Computed values

Within r2SCAN, the (210) facet of murdochite-type Mg6MnO8 is found to have a surface energy of 1.86 J/m². iron(III) phosphate (FePO4) (space group P-1) was studied in r²SCAN+U, where its hole mass (at 11° from the normal to the ab plane) equals 3.1 m_e, its hole mass (at 17° from [1−10]) equals 8.7 m_e and its hole mass (at 13° from [110]) equals 17 m_e. Within r2SCAN, Zr2SeS (space group Imma) is found to have a volume of 19.4 Å³ per atom. Sn4As2P (space group I-42m) was studied in r²SCAN+rVV10, where its shear modulus equals 6.1 GPa, its Young's modulus equals 17.6 GPa, its Poisson ratio equals 0.43, its density equals 5.64 g/cm³, its hydrostatic bulk modulus equals 38.5 GPa and its universal anisotropy index equals 2.5. Within r²SCAN+U, Ba2NdMoO6 (space group C2/m) (remark: 4f levels left out) is found to have an energy above hull of 4 meV/atom, a density of 6.47 g/cm³ and a net moment without 4f moments of 0.00 μB per formula unit. Within r²SCAN+rVV10, hydrogen (H) (space group P63/mmc) is found to have an electron mass (in the ab plane) of 1.1 m_e and an electron mass (along c) of 0.51 m_e. Europium incorporated on the calcium sublattice (EuCa) in Ca3AsN (space group Pnma) (site 4c at 0.01 0.25 0.04) was studied in r²SCAN with HSE06 band edges, where its emission width at 300 K (electron capture at charge +1) equals 0.39 eV. Within r2SCAN, ZnCN2 (space group I-42d) is found to have a rms displacement along one axis at 298 K (Zn) of 0.103 Å, a rms displacement along one axis at 298 K (C) of 0.100 Å and a rms displacement along one axis at 298 K (N) of 0.116 Å. Within HSEsol, LaGaTe2 (space group P21/m) is found to have a static dielectric constant of 28.7. Within r²SCAN+rVV10, Na2Mo6Se3S3 (space group P21/m) is found to have a formation energy of -0.79 eV per atom. ZrRhAg2 (space group I4/mmm) was studied in r2SCAN, where its mean Bader charge (Zr) equals 1.67 e, its mean Bader charge (Rh) equals -0.98 e and its mean Bader charge (Ag) equals -0.35 e. Within r2SCAN, LaY3Sc4O12 (space group Pm) (at 300 K) is found to have a lattice thermal conductivity within one 100 nm grain (a) of 2.3 W/(m K), a lattice thermal conductivity within one 100 nm grain (b) of 2.2 W/(m K) and a lattice thermal conductivity within one 100 nm grain (c) of 2.3 W/(m K). Cu3SbTe3S (space group R3m) was studied in HSE06, where its density of states within about 0.4 eV of the Fermi level equals 0.230 states/eV per atom and its energy of mixing from Cu3SbS4 and Cu3SbTe4 in the P-43m structure equals 32.48 meV/atom. Beryllium incorporated on the boron sublattice (BeB) in Sr3SbBO3 (space group P63/mmc) was studied in r²SCAN with HSE06 band edges (remark: further charges may be stable), where its zero phonon line (electron capture at charge 0) equals 2.29 eV, its relaxation energy (electron capture at charge 0) equals 0.36 eV, its mean phonon energy (electron capture at charge 0) equals 36 meV, its lower bound on the Huang Rhys factor (electron capture at charge 0) equals 10.0, its classical barrier to nonradiative capture (electron capture at charge 0) equals 2.56 eV and its emission peak if radiative (electron capture at charge 0) equals 1.93 eV. CaLaAuGa (space group F-43m) was studied in r2SCAN, where its interband ε2 (3 eV) equals 4.7 and its interband ε2 (5 eV) equals 5.0. Within r2SCAN, Ba2ZnN2 (space group I4/mmm) (at 300 K) is found to have a cubic forces at classical thermal displacements percent of harmonic of 21, a four phonon percent of heat carrying phonons scattering of 15 and a tunnelling percent of conductivity of 7.